Computed values

La2AgIn3 in P3m1
functional: DFT (r2SCAN)
ħω_p: 1.32 eV
r.m.s. Fermi speed: 3.92 ×10⁵ m/s
resistivity–mean free path product (ρλ): 121 ×10⁻¹⁶ Ω m²
minimum plasma frequency: 0.83 eV
maximum plasma frequency: 1.51 eV
electrical resistivity times electron mean free path (ρ·λ) for transport along the best axis: 96.7 ×10⁻¹⁶ Ω m²

tetragonal Cs2SrYbAs2 in P-4m2, tetragonal
functional: r2SCAN+rVV10
closest Sr–As contact distance: 3.03 Å
closest Yb–As contact distance: 3.03 Å
closest Cs–As contact distance: 3.64 Å

Pm-3m SrTiO3(100) on Fd-3m Si(100)
functional: r2SCAN+rVV10 with dielectric-dependent hybrid r2SCAN band edges
remark: this method missed its lab check
band offset VBM(SrTiO3) − VBM(Si): -3.06 eV
band offset CBM(SrTiO3) − CBM(Si): -0.46 eV
experimental value: the interface of Si with SrTiO3: conduction band offset 0 eV (in size, photoemission); the interface of SrTiO3 with Si: valence band offset 2.12 eV (in size, (001) face, photoemission)

triclinic Np3CmO8 in P-1, triclinic
functional: r2SCAN+U
hull distance: 15 meV/atom
crystal density: 11.21 g/cc
total magnetization: 15 μB per formula unit

CuGaSeS in I212121, F on Se's site, in the growth that favours it most
functional: r2SCAN with HSE06 band edges
defect formation energy with EF halfway between the VBM and CBM: 1.57 eV

triclinic CrSiF6 in P-1, triclinic, at 600 K
functional: r2SCAN+U
κL,a: 2.1 W/m·K
lattice contribution to the b-axis thermal conductivity: 1.9 W/m·K
lattice thermal conductivity along [001]: 2.9 W/m·K

orthorhombic La3GeSe2 in Immm, orthorhombic, neutral lanthanum interstitial, 30-atom cell, from the pure elements
functional: DFT (PBEsol)
formation energy: 3.52 eV

Sr2Sn in Pnma
functional: HSE06 + SOC
intrinsic σ/τ along c at 300 K: 7.8e-06 ×10¹⁸ per Ω m s
intrinsic σ/τ along c at 600 K: 0.0074 ×10¹⁸ per Ω m s
intrinsic σ/τ along c at 900 K: 0.11 ×10¹⁸ per Ω m s

MnCu5As in P4/mmm
functional: r2SCAN+rVV10
magnetic moment: 0.64 μ_B/atom

rhombohedral NiSi(BO3)2 in R-3, rhombohedral
functional: r2SCAN+U
m* of holes parallel to the (001) plane: 1.9 m0
effective mass of holes in the c direction: 4.0 m0

monoclinic Rb2HPO4·2H2O in P21/c, monoclinic
functional: DFT (r2SCAN)
average electron effective mass: 0.49 m0

rhombohedral Rh3Pb2S2 in R-3m, rhombohedral
functional: r2SCAN+rVV10
crystal density: 9.96 g/cc
E_compound − E_competing phases: -59 meV/atom
cohesive energy of the solid: 4.70 eV atom⁻¹
density of states at the Fermi energy: 0.50 per eV per atom
experimental value: density 10.01 g/cm³ (rhombohedral, directly measured)

tetragonal MnNi2Pd in P4/mmm, tetragonal
functional: DFT (r2SCAN)
absorption cross section per unit volume of a small sphere in water from 400 to 700 nm: 12 μm²/μm³
absorption cross section per unit volume of a small sphere in water from 700 to 1350 nm: 5.7 μm²/μm³

CrVO4-type indium(III) phosphate
functional: DFT (r2SCAN)
average electron effective mass: 0.39 m0

orthorhombic Ba4Sb2SiSe11 in Cmc21, orthorhombic
functional: r2SCAN+rVV10
atomic volume: 29.4 Å^3/atom

antiperovskite K3OI(110)/rhombohedral RbIO3(11-20)
functional: r2SCAN+rVV10 with HSE06 band edges
band offset VBM(K3OI) − VBM(RbIO3): 3.07 eV
band offset CBM(K3OI) − CBM(RbIO3): 1.83 eV

Cu2CoBr4 in I-42m
functional: r2SCAN+U+rVV10
hull distance: 34 meV/atom
crystal density: 4.92 g/cc

cubic Mn7Co in Im-3m, cubic
functional: DFT (r2SCAN)
bulk modulus: 89 GPa

KNp(AsO4)2 in C2/m
functional: DFT (r2SCAN)
local magnetic moment on Np: 1.80 Bohr magnetons

tetragonal FeCu2Al4 in I4/mmm, tetragonal
functional: DFT (r2SCAN)
computed band-gap energy: 0.00 eV

tetragonal CaPd2Al2 in P4/nmm, tetragonal
functional: DFT (r2SCAN)
unscreened plasma energy of the conduction electrons: 5.29 eV
smallest principal Drude plasma energy ħω_p: 4.38 eV
lowest plasmon energy: 11.31 eV
quasi-static Q_LSPR (−ε1/ε2) at 633 nm: 1.6
solar energy absorption of an opaque layer: 24 %
visible light transmittance of a 10 nm film: 40 %

monoclinic La8IrSn2 in C2/m, monoclinic
functional: DFT (r2SCAN)
5s-projected electron count per Sn site in the occupied bands: 1.3
DOS-weighted average of E − EF over occupied Sn 5s states: -7.18 eV
5p-projected electron count per Sn site in the occupied bands: 2.8
DOS-weighted average of E − EF over occupied Sn 5p states: -1.93 eV

chalcopyrite cadmium silicon diarsenide
functional: DFT (r2SCAN)
crystal density: 5.04 g/cc
E_compound − E_competing phases: -48 meV/atom
cohesive energy of the solid: 3.07 eV atom⁻¹
experimental value: density 5.12 g/cm³ (chalcopyrite, X-ray density, X-ray diffraction)

monoclinic C6H6MnN4S2 in P21/c, monoclinic
functional: r2SCAN+rVV10 shifted to the HSE06 gap
optical absorption edge at 1 μm⁻¹ (direct transitions only): 4.50 eV
computed E_onset − Eg: 0.03 eV
optical absorption edge at 10 μm⁻¹ (direct transitions only): 4.69 eV
absorption coefficient at 589 nm from direct transitions: 0.00 per μm
ideal solar cell efficiency for a 0.5 μm thick absorber with direct absorption only: 0.0 %

YAu3Ga2 in C2/m
functional: DFT (PBEsol)
atomic volume: 18.4 Å^3/atom

tetragonal Sr2Pd4InSn3 in P-4m2, tetragonal
functional: DFT (r2SCAN)
principal component of the electric field gradient at the strontium site: 1.01 ×10²¹ V/m²
EFG asymmetry parameter η at the Sr site: 0.22
modulus of the strontium nuclear quadrupole coupling e²Qq/h: 7.46 MHz
highest nuclear quadrupole resonance frequency of strontium: 1.24 MHz
principal component of the electric field gradient at the indium site: -2.59 ×10²¹ V/m²
EFG asymmetry parameter η at the In site: 0.00

Pt2AsO6 in P42/mnm
functional: DFT (r2SCAN)
average QTAIM charge of Pt: 1.64 e
average QTAIM charge of As: 2.55 e
average QTAIM charge of O: -0.97 e

tetragonal TcClF3 in P-421m, tetragonal
functional: r2SCAN+rVV10
maximum atomic magnetic moment μ_max: 1.62 Bohr magnetons
saturation magnetization: 0.00 T
energy of the lowest non-ferromagnetic order relative to the ferromagnetic state: -55 meV per magnetic atom

tetragonal ScNi2Si2 in I4/mmm, tetragonal
functional: HSE12s
atomic volume: 13.6 Å^3/atom

orthorhombic TlIn2IO8 in Cmmm, orthorhombic
functional: r2SCAN shifted to the HSE06 gap
na(589 nm): 2.24
RI at 589 nm (along b): 2.06
nc(589 nm): 2.15

orthorhombic K2CmCl5 in Pnma, orthorhombic
functional: r2SCAN+rVV10
Cm-site μ_spin magnitude (incl. SO coupling): 6.53 Bohr magnetons

hexagonal HfCuAl in P-6m2, hexagonal
functional: DFT (r2SCAN)
absorption cross section per unit volume of a small sphere in water from 400 to 700 nm: 17 μm²/μm³
absorption cross section per unit volume of a small sphere in water from 700 to 1350 nm: 5.7 μm²/μm³